First-principles data

According to r2SCAN, Na3Cm2(BO3)3 in #38 has an electrons per atom (filled shells, O 2p) of 4.9 and a band centre from the valence band top (filled shells, O 2p) of -3.23 eV. At the r2SCAN level, Ga4NP3 in #156 (P = 3 GPa) shows a change in volume of -2.832 %. According to LDA (VWN), Hf4Pd5In in #123 has a density of states within about 0.2 eV of the Fermi level of 0.796 states/eV per atom. According to r2SCAN, Ag3OF in #14 has a field gradient Vzz (O) of -4.43 ×10²¹ V/m², a field gradient's asymmetry (O) of 0.34, a quadrupole coupling size (O) of 2.74 MHz, a highest NQR line (O) of 0.804 MHz, a field gradient Vzz (F) of -4.06 ×10²¹ V/m² and a field gradient's asymmetry (F) of 0.88. According to r2SCAN, Hf4IrAg in #123 has an electrons per atom (filled shells, Hf 5d) of 3.0, a band centre from the Fermi level (filled shells, Hf 5d) of -1.92 eV, an electrons per atom (filled shells, Ir 5d) of 8.0, a band centre from the Fermi level (filled shells, Ir 5d) of -3.50 eV, an electrons per atom (filled shells, Ag 4d) of 9.7 and a band centre from the Fermi level (filled shells, Ag 4d) of -5.40 eV. At the r2SCAN level, Y2IrZn in Amm2 shows a width of hyperbolic range of 0.00 eV and a mean interband ε2 from 800 to 2500 nm of 46. According to SCAN, Y3CuZn2Al3 in #189 has a density of states within about 0.2 eV of the Fermi level of 0.492 states/eV per atom. Measurements on Zn3(PO4)2 (phase not stated) find a density of 3.83 g/cm³. At the r2SCAN level, Zn3(PO4)2 in #64 shows a density of 4.40 g/cm³, an energy above competing phases of 48 meV/atom and a cohesive energy of 4.69 eV/atom.